First-principles data

r²SCAN predicts that Ba6IrGa (space group Pm, monoclinic) has an electrons per atom (filled shells, Ba 5p) of 6.0, a band centre from the Fermi level (filled shells, Ba 5p) of -14.57 eV, an electrons per atom (filled shells, Ir 5d) of 8.5, a band centre from the Fermi level (filled shells, Ir 5d) of -2.31 eV, an electrons per atom (filled shells, Ga 4s) of 1.6 and a band centre from the Fermi level (filled shells, Ga 4s) of -6.11 eV.
r²SCAN predicts that Ag4Zn5Al2 (space group P2/m, monoclinic) has an electrons per atom (filled shells, Ag 4d) of 9.8, a band centre from the Fermi level (filled shells, Ag 4d) of -5.84 eV, an electrons per atom (filled shells, Zn 3d) of 10, a band centre from the Fermi level (filled shells, Zn 3d) of -7.89 eV, an electrons per atom (filled shells, Al 3p) of 2.8 and a band centre from the Fermi level (filled shells, Al 3p) of -4.30 eV.
r²SCAN predicts that Gd2Au2Sn (space group P4/mbm, tetragonal) has an electrons per atom (filled shells, Sn 5s) of 1.5, a band centre from the Fermi level (filled shells, Sn 5s) of -7.42 eV, an electrons per atom (filled shells, Sn 5p) of 2.9 and a band centre from the Fermi level (filled shells, Sn 5p) of -2.58 eV.
r2SCAN+rVV10 predicts that C8H4Cl2N2 (space group C2/c, monoclinic) has an electrons per atom (filled shells, C 2p) of 2.7, a band centre from the valence band top (filled shells, C 2p) of -4.82 eV, an electrons per atom (filled shells, H 1s) of 0.7, a band centre from the valence band top (filled shells, H 1s) of -5.24 eV, an electrons per atom (filled shells, N 2p) of 3.5 and a band centre from the valence band top (filled shells, N 2p) of -3.85 eV.
r2SCAN+rVV10 predicts that C12H16INO2S (space group P21, monoclinic) has an electrons per atom (filled shells, N 2p) of 3.6, a band centre from the valence band top (filled shells, N 2p) of -4.01 eV, an electrons per atom (filled shells, S 3p) of 1.5, a band centre from the valence band top (filled shells, S 3p) of -6.95 eV, an electrons per atom (filled shells, I 5p) of 5.0 and a band centre from the valence band top (filled shells, I 5p) of -0.81 eV.
r²SCAN predicts that SrHAsO4·H2O (space group Pbca, orthorhombic) has an electrons per atom (filled shells, O 2p) of 5.0 and a band centre from the valence band top (filled shells, O 2p) of -2.09 eV.
r²SCAN gives CaIn(BO3)2 (space group R-3) an electrons per atom (filled shells, In 5s) of 0.5, a band centre from the Fermi level (filled shells, In 5s) of -5.64 eV, an electrons per atom (filled shells, In 5p) of 0.7, a band centre from the Fermi level (filled shells, In 5p) of -4.03 eV, an electrons per atom (filled shells, B 2p) of 1.0 and a band centre from the Fermi level (filled shells, B 2p) of -4.17 eV.
r²SCAN predicts that Ca2RhIr3Sn4 (space group P-4m2) has an electrons per atom (filled shells, Sn 5p) of 2.8 and a band centre from the Fermi level (filled shells, Sn 5p) of -3.57 eV.
r²SCAN predicts that cobalt distannide (space group C2/m, monoclinic) has an electrons per atom (filled shells, Co 3d) of 8.0, a band centre from the Fermi level (filled shells, Co 3d) of -1.92 eV, an electrons per atom (filled shells, Sn 5s) of 1.5, a band centre from the Fermi level (filled shells, Sn 5s) of -7.27 eV, an electrons per atom (filled shells, Sn 5p) of 2.6 and a band centre from the Fermi level (filled shells, Sn 5p) of -3.76 eV.
r²SCAN gives Co2NiCu (space group P4mm, tetragonal) an electrons per atom (filled shells, Co 3d) of 7.7, a band centre from the Fermi level (filled shells, Co 3d) of -2.89 eV, an electrons per atom (filled shells, Ni 3d) of 8.9, a band centre from the Fermi level (filled shells, Ni 3d) of -2.08 eV, an electrons per atom (filled shells, Cu 3d) of 9.7 and a band centre from the Fermi level (filled shells, Cu 3d) of -3.10 eV.
r²SCAN predicts that ordered Sr0.5Ca0.5PtZn (space group P-3m1, trigonal) has an electrons per atom (filled shells, Pt 5d) of 9.5, a band centre from the Fermi level (filled shells, Pt 5d) of -3.01 eV, an electrons per atom (filled shells, Zn 3d) of 10 and a band centre from the Fermi level (filled shells, Zn 3d) of -7.44 eV.
r2SCAN+rVV10 gives C18H34N4O6 (space group P-1, triclinic) an electrons per atom (filled shells, C 2p) of 2.8, a band centre from the valence band top (filled shells, C 2p) of -4.35 eV, an electrons per atom (filled shells, H 1s) of 0.7, a band centre from the valence band top (filled shells, H 1s) of -4.81 eV, an electrons per atom (filled shells, O 2p) of 4.7 and a band centre from the valence band top (filled shells, O 2p) of -2.51 eV.
r²SCAN predicts that CuTaS2 (space group P63mc, hexagonal) has an electrons per atom (filled shells, Cu 3d) of 9.7, a band centre from the Fermi level (filled shells, Cu 3d) of -3.76 eV, an electrons per atom (filled shells, Ta 5d) of 4.1, a band centre from the Fermi level (filled shells, Ta 5d) of -4.37 eV, an electrons per atom (filled shells, S 3p) of 4.6 and a band centre from the Fermi level (filled shells, S 3p) of -5.99 eV.
r2SCAN+U predicts that KNaPuBr6 (space group P-31c, trigonal) has an electrons per atom (filled shells, K 3p) of 6.0, a band centre from the valence band top (filled shells, K 3p) of -11.86 eV, an electrons per atom (filled shells, Pu 6d) of 2.3, an electrons per atom (filled shells, Pu 5f) of 4.9, a band centre from the valence band top (filled shells, Pu 5f) of -1.70 eV and an electrons per atom (filled shells, Br 4p) of 5.4.
r2SCAN+U predicts that Fr2RbMoF6 (space group Fm-3m) has an electrons per atom (filled shells, Rb 4p) of 6.0, a band centre from the valence band top (filled shells, Rb 4p) of -9.73 eV, an electrons per atom (filled shells, Mo 4d) of 3.9, a band centre from the valence band top (filled shells, Mo 4d) of -2.34 eV, an electrons per atom (filled shells, F 2p) of 5.7 and a band centre from the valence band top (filled shells, F 2p) of -3.99 eV.
r²SCAN gives Zr3Rh2AuZn3 (space group P-62m, hexagonal) an electrons per atom (filled shells, Zn 3d) of 9.9 and a band centre from the Fermi level (filled shells, Zn 3d) of -7.33 eV.
r²SCAN predicts that Pd8AgAl2 (space group Immm, orthorhombic) has an electrons per atom (filled shells, Pd 4d) of 9.4, a band centre from the Fermi level (filled shells, Pd 4d) of -2.56 eV, an electrons per atom (filled shells, Ag 4d) of 9.8, a band centre from the Fermi level (filled shells, Ag 4d) of -4.45 eV, an electrons per atom (filled shells, Al 3p) of 1.9 and a band centre from the Fermi level (filled shells, Al 3p) of -3.75 eV.
r²SCAN predicts that Sc3RhGa3Si2 (space group P-62m, hexagonal) has an electrons per atom (filled shells, Ga 4p) of 2.3, a band centre from the Fermi level (filled shells, Ga 4p) of -4.05 eV, an electrons per atom (filled shells, Si 3p) of 3.1 and a band centre from the Fermi level (filled shells, Si 3p) of -3.57 eV.
r2SCAN+U predicts that LiNpCl5 (space group C2/c, monoclinic) has an electrons per atom (filled shells, Np 6d) of 2.1, an electrons per atom (filled shells, Np 5f) of 3.8, a band centre from the valence band top (filled shells, Np 5f) of -0.98 eV, an electrons per atom (filled shells, Cl 3p) of 5.4 and a band centre from the valence band top (filled shells, Cl 3p) of -1.65 eV.
r²SCAN gives LaNi4P12 (space group Im-3, cubic) an electrons per atom (filled shells, P 3p) of 3.4 and a band centre from the Fermi level (filled shells, P 3p) of -5.21 eV.
r²SCAN gives La3Fe2Pd2Ge4 (space group Immm, orthorhombic) an electrons per atom (filled shells, La 5d) of 2.0, a band centre from the Fermi level (filled shells, La 5d) of -2.51 eV, an electrons per atom (filled shells, La 4f) of 0.2, a band centre from the Fermi level (filled shells, La 4f) of -1.71 eV, an electrons per atom (filled shells, Fe 3d) of 6.7 and a band centre from the Fermi level (filled shells, Fe 3d) of -2.64 eV.
r2SCAN+rVV10 predicts that Na3BiCl6 (space group R-3, rhombohedral) has an electrons per atom (filled shells, Bi 6s) of 2.0, a band centre from the valence band top (filled shells, Bi 6s) of -8.64 eV, an electrons per atom (filled shells, Bi 6p) of 1.8, an electrons per atom (filled shells, Cl 3p) of 5.6 and a band centre from the valence band top (filled shells, Cl 3p) of -1.46 eV.
r2SCAN+rVV10 gives RbScIn2Br6 (space group R-3, rhombohedral) an electrons per atom (filled shells, Br 4p) of 5.4 and a band centre from the valence band top (filled shells, Br 4p) of -2.04 eV.
r²SCAN gives La5InGe2 (space group I4/mcm, tetragonal) an electrons per atom (filled shells, La 5d) of 2.0, a band centre from the Fermi level (filled shells, La 5d) of -1.52 eV, an electrons per atom (filled shells, La 4f) of 0.1, a band centre from the Fermi level (filled shells, La 4f) of -1.07 eV, an electrons per atom (filled shells, In 5s) of 1.2 and a band centre from the Fermi level (filled shells, In 5s) of -5.16 eV.